Within DFT-r2SCAN, SrRh5P3 (Cmcm) is found to have an average volume per atom of 15.9 Å³ per atom.
Within r2SCAN+U, Mg2Mn2VO5 (Immm) is found to have an average volume per atom of 10.1 Å³ per atom.